Calculated properties

- matlockite-type SmOCl: r2SCAN average on-site harmonic force constant for samarium 208 N/m, average on-site harmonic force constant for oxygen 185 N/m, average on-site harmonic force constant for chlorine 63 N/m